DFT results

Calculations on Nb2RuPd (P4/mmm) with r2SCAN meta-GGA yield an ε1 at 633 nm of -2.6 and an imaginary part of the dielectric constant at a wavelength of 633 nm of 37. With r2SCAN+rVV10, we obtain for Bi₂AsP (R3m) an ε1 at 633 nm of 23 and an imaginary part of the dielectric constant at a wavelength of 633 nm of 16.